Li2TiWO6 (space group Pnn2, No. 34) by DFT (r2SCAN) => volume of the conventional unit cell (Z = 2) 207.4 Å³, volume per atom 10.37 Å³